At the r²SCAN+U level, CdMn2O3 [Cmc2_1] shows a V/N of 14.3 Å3/atom.
At the DFT (r2SCAN) level, La7Se8 [Fm-3m] shows a shear elastic modulus of 32 GPa and a Young's modulus E of 82 GPa.
According to HSE06@PBE, cubic BAs [F-43m] (+2.4% uniaxial strain along [001]) has a calculated direct gap E_g,dir of 3.929 eV. As measured, unstrained BAs (F-43m) has a smallest direct gap of 4.12 eV (298 K, ellipsometry).
According to DFT (PBEsol), FO6P2Sc [I-42d] has a total (electronic + ionic) dielectric constant of 7.7.